r2SCAN+rVV10 run on RbBaAsS4 in P21/m finished: pressure coefficient of the band gap dE_g/dP = -129 meV/GPa, calculated bandgap volume deformation potential α_V = 2.16 eV, calculated direct band gap deformation potential ∂E_g,dir/∂ln V = 2.16 eV, bulk modulus (K) = 16.7 GPa
LDA run on LiMg3Rh4Zn4 in Cm finished: D(E) averaged from about 0.4 eV below to about 0.4 eV above E_F = 0.333 states/eV per atom
r²SCAN run on PbPdUO6 in P-31c finished: E_hull = 50 meV per atom, cohesive energy per atom = 5.15 eV atom⁻¹, ρ = 7.90 g/cm3, formation energy per atom including spin-orbit coupling = -1.874 eV atom⁻¹
r²SCAN run on HfMnPd14 in P4/mmm finished: calculated energy gap including spin-orbit interaction = 0.00 eV